At the r²SCAN shifted to the HSE06 gap level, TaHfInO6 (P-31c, No. 163) shows a direct absorption onset at α = 1 μm⁻¹ of 5.24 eV, a computed absorption onset relative to the band gap of 0.62 eV, a direct absorption onset at α = 10 μm⁻¹ of 5.60 eV, an optical absorption coefficient for vertical transitions at a wavelength of 589 nm of 0.00 per μm and a photovoltaic efficiency limit of a 0.5 μm film from direct optical transitions of 0.0 %.
At the r²SCAN+rVV10 shifted to the HSE06 gap level, C6H9N3S3 (P63/m, No. 176) shows a direct absorption onset at α = 1 μm⁻¹ of 4.00 eV, a computed absorption onset relative to the band gap of 0.00 eV, a direct absorption onset at α = 10 μm⁻¹ of 4.08 eV, an optical absorption coefficient for vertical transitions at a wavelength of 589 nm of 0.00 per μm and a photovoltaic efficiency limit of a 0.5 μm film from direct optical transitions of 0.0 %.
According to r²SCAN shifted to the HSE06 gap, NpNa2F8 (I4/mmm, No. 139) has a direct absorption onset at α = 1 μm⁻¹ of 4.59 eV, a computed absorption onset relative to the band gap of 1.37 eV, a direct absorption onset at α = 10 μm⁻¹ of 4.88 eV, an optical absorption coefficient for vertical transitions at a wavelength of 589 nm of 0.00 per μm and a photovoltaic efficiency limit of a 0.5 μm film from direct optical transitions of 0.5 %.
According to r²SCAN+rVV10 shifted to the HSE06 gap, SmKSiSe4 (P21, No. 4) (remark: 4f levels left out) has a direct absorption onset at α = 1 μm⁻¹ of 3.27 eV, a computed absorption onset relative to the band gap of 0.27 eV, a direct absorption onset at α = 10 μm⁻¹ of 3.75 eV, an optical absorption coefficient for vertical transitions at a wavelength of 589 nm of 0.00 per μm and a photovoltaic efficiency limit of a 0.5 μm film from direct optical transitions of 2.3 %.
According to r²SCAN shifted to the HSE06 gap, CuLi2Br2Cl (Cmc21, No. 36) has a direct absorption onset at α = 1 μm⁻¹ of 4.24 eV, a computed absorption onset relative to the band gap of 0.15 eV, a direct absorption onset at α = 10 μm⁻¹ of 5.42 eV, an optical absorption coefficient for vertical transitions at a wavelength of 589 nm of 0.00 per μm and a photovoltaic efficiency limit of a 0.5 μm film from direct optical transitions of 0.0 %.
At the r²SCAN+U shifted to the HSE06 gap level, CrCdF5 (C2/c, No. 15) shows a direct absorption onset at α = 1 μm⁻¹ of 5.83 eV, a computed absorption onset relative to the band gap of 0.72 eV, a direct absorption onset at α = 10 μm⁻¹ of 7.53 eV, an optical absorption coefficient for vertical transitions at a wavelength of 589 nm of 0.00 per μm and a photovoltaic efficiency limit of a 0.5 μm film from direct optical transitions of 0.0 %.
According to r²SCAN shifted to the HSE06 gap + SOC, NaCa2BiCl8 (P2/m) has a direct absorption onset at α = 1 μm⁻¹ of 3.71 eV, a computed absorption onset relative to the band gap of 0.06 eV, a direct absorption onset at α = 10 μm⁻¹ of 3.76 eV, an optical absorption coefficient for vertical transitions at a wavelength of 589 nm of 0.00 per μm and a photovoltaic efficiency limit of a 0.5 μm film from direct optical transitions of 0.5 %.
At the r²SCAN shifted to the HSE06 gap level, AgSbSiO5 (Pnna, No. 52) shows a direct absorption onset at α = 1 μm⁻¹ of 4.53 eV, a computed absorption onset relative to the band gap of 0.93 eV, a direct absorption onset at α = 10 μm⁻¹ of 5.88 eV, an optical absorption coefficient for vertical transitions at a wavelength of 589 nm of 0.00 per μm and a photovoltaic efficiency limit of a 0.5 μm film from direct optical transitions of 0.1 %.
At the r²SCAN shifted to the HSE06 gap + SOC level, RbNaTeBr6 (P312) shows a direct absorption onset at α = 1 μm⁻¹ of 2.93 eV, a computed absorption onset relative to the band gap of 0.02 eV, a direct absorption onset at α = 10 μm⁻¹ of 3.02 eV, an optical absorption coefficient for vertical transitions at a wavelength of 589 nm of 0.00 per μm and a photovoltaic efficiency limit of a 0.5 μm film from direct optical transitions of 5.4 %.
At the r²SCAN+rVV10 shifted to the HSE06 gap level, Ni(IO3)2·4H2O (P21/c) shows a direct absorption onset at α = 1 μm⁻¹ of 5.31 eV, a computed absorption onset relative to the band gap of 0.38 eV, a direct absorption onset at α = 10 μm⁻¹ of 5.89 eV, an optical absorption coefficient for vertical transitions at a wavelength of 589 nm of 0.00 per μm and a photovoltaic efficiency limit of a 0.5 μm film from direct optical transitions of 0.0 %.
At the r²SCAN+rVV10 shifted to the HSE06 gap level, C20H22N4O6S2 (P-1, No. 2) shows a direct absorption onset at α = 1 μm⁻¹ of 3.13 eV, a computed absorption onset relative to the band gap of 0.01 eV, a direct absorption onset at α = 10 μm⁻¹ of 4.24 eV, an optical absorption coefficient for vertical transitions at a wavelength of 589 nm of 0.00 per μm and a photovoltaic efficiency limit of a 0.5 μm film from direct optical transitions of 0.9 %.
At the r²SCAN shifted to the HSE06 gap level, Gd2Te4O11 (C2/c, No. 15) shows a direct absorption onset at α = 1 μm⁻¹ of 4.78 eV, a computed absorption onset relative to the band gap of 0.13 eV, a direct absorption onset at α = 10 μm⁻¹ of 4.88 eV, an optical absorption coefficient for vertical transitions at a wavelength of 589 nm of 0.00 per μm and a photovoltaic efficiency limit of a 0.5 μm film from direct optical transitions of 0.0 %.
According to r²SCAN shifted to the HSE06 gap, Be4KSbO7 (P63mc, No. 186) has a direct absorption onset at α = 1 μm⁻¹ of 6.05 eV, a computed absorption onset relative to the band gap of 0.52 eV, a direct absorption onset at α = 10 μm⁻¹ of 6.35 eV, an optical absorption coefficient for vertical transitions at a wavelength of 589 nm of 0.00 per μm and a photovoltaic efficiency limit of a 0.5 μm film from direct optical transitions of 0.0 %.
At the r²SCAN+rVV10 shifted to the HSE06 gap level, C19H16N4O (Cc, No. 9) shows a direct absorption onset at α = 1 μm⁻¹ of 3.66 eV, a computed absorption onset relative to the band gap of 0.00 eV, a direct absorption onset at α = 10 μm⁻¹ of 3.69 eV, an optical absorption coefficient for vertical transitions at a wavelength of 589 nm of 0.00 per μm and a photovoltaic efficiency limit of a 0.5 μm film from direct optical transitions of 0.7 %.
At the r²SCAN+rVV10 shifted to the HSE06 gap level, Ge3SCl4 (Cc, No. 9) shows a direct absorption onset at α = 1 μm⁻¹ of 3.66 eV, a computed absorption onset relative to the band gap of 0.08 eV, a direct absorption onset at α = 10 μm⁻¹ of 3.72 eV, an optical absorption coefficient for vertical transitions at a wavelength of 589 nm of 0.00 per μm and a photovoltaic efficiency limit of a 0.5 μm film from direct optical transitions of 0.7 %.
According to r²SCAN+rVV10 shifted to the HSE06 gap, C8H16BrCoN4O5 (P21/m, No. 11) has a direct absorption onset at α = 1 μm⁻¹ of 3.55 eV, a computed absorption onset relative to the band gap of 0.43 eV, a direct absorption onset at α = 10 μm⁻¹ of 4.12 eV, an optical absorption coefficient for vertical transitions at a wavelength of 589 nm of 0.00 per μm and a photovoltaic efficiency limit of a 0.5 μm film from direct optical transitions of 1.2 %.
According to r²SCAN shifted to the HSE06 gap, KRbF3 (Imma, No. 74) has a direct absorption onset at α = 1 μm⁻¹ of 4.30 eV, a computed absorption onset relative to the band gap of 1.53 eV, a direct absorption onset at α = 10 μm⁻¹ of 5.16 eV, an optical absorption coefficient for vertical transitions at a wavelength of 589 nm of 0.00 per μm and a photovoltaic efficiency limit of a 0.5 μm film from direct optical transitions of 1.3 %.
At the r²SCAN+U shifted to the HSE06 gap level, PaCrSi2O8 (I-4m2, No. 119) shows a direct absorption onset at α = 1 μm⁻¹ of 3.09 eV, a computed absorption onset relative to the band gap of 0.07 eV, a direct absorption onset at α = 10 μm⁻¹ of 3.12 eV, an optical absorption coefficient for vertical transitions at a wavelength of 589 nm of 0.00 per μm and a photovoltaic efficiency limit of a 0.5 μm film from direct optical transitions of 3.4 %.
At the r²SCAN shifted to the HSE06 gap level, Hf2ON2 (P1, No. 1) shows a direct absorption onset at α = 1 μm⁻¹ of 3.63 eV, a computed absorption onset relative to the band gap of 0.51 eV, a direct absorption onset at α = 10 μm⁻¹ of 4.21 eV, an optical absorption coefficient for vertical transitions at a wavelength of 589 nm of 0.00 per μm and a photovoltaic efficiency limit of a 0.5 μm film from direct optical transitions of 1.1 %.
At the r²SCAN shifted to the HSE06 gap level, ZnLiFrS2 (I-4m2, No. 119) shows a direct absorption onset at α = 1 μm⁻¹ of 3.46 eV, a computed absorption onset relative to the band gap of 0.02 eV, a direct absorption onset at α = 10 μm⁻¹ of 4.32 eV, an optical absorption coefficient for vertical transitions at a wavelength of 589 nm of 0.00 per μm and a photovoltaic efficiency limit of a 0.5 μm film from direct optical transitions of 1.4 %.
At the r²SCAN+rVV10 shifted to the HSE06 gap level, C18H16BrN (P-1, No. 2) shows a direct absorption onset at α = 1 μm⁻¹ of 4.05 eV, a computed absorption onset relative to the band gap of 0.11 eV, a direct absorption onset at α = 10 μm⁻¹ of 4.20 eV, an optical absorption coefficient for vertical transitions at a wavelength of 589 nm of 0.00 per μm and a photovoltaic efficiency limit of a 0.5 μm film from direct optical transitions of 0.0 %.
At the r²SCAN shifted to the HSE06 gap level, Ba2Y2Zn8O13 (Cm) shows a direct absorption onset at α = 1 μm⁻¹ of 3.31 eV, a computed absorption onset relative to the band gap of 0.10 eV, a direct absorption onset at α = 10 μm⁻¹ of 4.76 eV, an optical absorption coefficient for vertical transitions at a wavelength of 589 nm of 0.00 per μm and a photovoltaic efficiency limit of a 0.5 μm film from direct optical transitions of 2.2 %.
At the r²SCAN+rVV10 shifted to the HSE06 gap level, ordered SrSe0.5S0.5 (R-3m, No. 166) shows a direct absorption onset at α = 1 μm⁻¹ of 3.74 eV, a computed absorption onset relative to the band gap of 0.58 eV, a direct absorption onset at α = 10 μm⁻¹ of 3.92 eV, an optical absorption coefficient for vertical transitions at a wavelength of 589 nm of 0.00 per μm and a photovoltaic efficiency limit of a 0.5 μm film from direct optical transitions of 0.3 %.
At the r²SCAN+rVV10 shifted to the HSE06 gap level, C7H6O4 (P-1, No. 2) shows a direct absorption onset at α = 1 μm⁻¹ of 3.53 eV, a computed absorption onset relative to the band gap of 0.18 eV, a direct absorption onset at α = 10 μm⁻¹ of 3.64 eV, an optical absorption coefficient for vertical transitions at a wavelength of 589 nm of 0.00 per μm and a photovoltaic efficiency limit of a 0.5 μm film from direct optical transitions of 1.2 %.
At the r²SCAN shifted to the HSE06 gap level, Zn2LiK3F8 (P-3m1, No. 164) shows a direct absorption onset at α = 1 μm⁻¹ of 7.19 eV, a computed absorption onset relative to the band gap of 0.04 eV, a direct absorption onset at α = 10 μm⁻¹ of 8.45 eV, an optical absorption coefficient for vertical transitions at a wavelength of 589 nm of 0.00 per μm and a photovoltaic efficiency limit of a 0.5 μm film from direct optical transitions of 0.0 %.
At the r²SCAN shifted to the HSE06 gap + SOC level, K4Y3BiO8 (R-3m) shows a direct absorption onset at α = 1 μm⁻¹ of 3.85 eV, a computed absorption onset relative to the band gap of 0.28 eV, a direct absorption onset at α = 10 μm⁻¹ of 3.85 eV, an optical absorption coefficient for vertical transitions at a wavelength of 589 nm of 0.00 per μm and a photovoltaic efficiency limit of a 0.5 μm film from direct optical transitions of 0.2 %.
According to r²SCAN+rVV10 shifted to the HSE06 gap, C12H14CoLiN10O2 (C2/c, No. 15) has a direct absorption onset at α = 1 μm⁻¹ of 6.22 eV, a computed absorption onset relative to the band gap of 0.14 eV, a direct absorption onset at α = 10 μm⁻¹ of 6.69 eV, an optical absorption coefficient for vertical transitions at a wavelength of 589 nm of 0.00 per μm and a photovoltaic efficiency limit of a 0.5 μm film from direct optical transitions of 0.0 %.
At the r²SCAN+U shifted to the HSE06 gap level, TiMgBaF7 (P21/c, No. 14) shows a direct absorption onset at α = 1 μm⁻¹ of 7.27 eV, a computed absorption onset relative to the band gap of 3.87 eV, a direct absorption onset at α = 10 μm⁻¹ of 8.09 eV, an optical absorption coefficient for vertical transitions at a wavelength of 589 nm of 0.00 per μm and a photovoltaic efficiency limit of a 0.5 μm film from direct optical transitions of 0.1 %.
According to r²SCAN+U shifted to the HSE06 gap, InGaMo2O8 (P-3m1) has a direct absorption onset at α = 1 μm⁻¹ of 4.12 eV, a computed absorption onset relative to the band gap of 0.02 eV, a direct absorption onset at α = 10 μm⁻¹ of 4.19 eV, an optical absorption coefficient for vertical transitions at a wavelength of 589 nm of 0.00 per μm and a photovoltaic efficiency limit of a 0.5 μm film from direct optical transitions of 0.0 %.
According to r²SCAN shifted to the HSE06 gap, Rb2KInF6 (I4/m) has a direct absorption onset at α = 1 μm⁻¹ of 7.97 eV, a computed absorption onset relative to the band gap of 0.34 eV, a direct absorption onset at α = 10 μm⁻¹ of 8.40 eV, an optical absorption coefficient for vertical transitions at a wavelength of 589 nm of 0.00 per μm and a photovoltaic efficiency limit of a 0.5 μm film from direct optical transitions of 0.0 %.
According to r²SCAN shifted to the HSE06 gap, hilgardite-type Eu2B5O9Cl has a direct absorption onset at α = 1 μm⁻¹ of 3.92 eV, a computed absorption onset relative to the band gap of 0.57 eV, a direct absorption onset at α = 10 μm⁻¹ of 4.14 eV, an optical absorption coefficient for vertical transitions at a wavelength of 589 nm of 0.00 per μm and a photovoltaic efficiency limit of a 0.5 μm film from direct optical transitions of 0.3 %.
According to r²SCAN+U shifted to the HSE06 gap, Cr2CaO4 (Cmcm, No. 63) has a direct absorption onset at α = 1 μm⁻¹ of 4.38 eV, a computed absorption onset relative to the band gap of 0.11 eV, a direct absorption onset at α = 10 μm⁻¹ of 4.73 eV, an optical absorption coefficient for vertical transitions at a wavelength of 589 nm of 0.00 per μm and a photovoltaic efficiency limit of a 0.5 μm film from direct optical transitions of 0.0 %.